With r2SCAN+U, we obtain for Ra2CeReO6 (Fm-3m) a d$_{NN}$(Re–O) of 2.01 Å, a d$_{NN}$(Ce–O) of 2.27 Å and a d$_{NN}$(Ra–O) of 3.03 Å.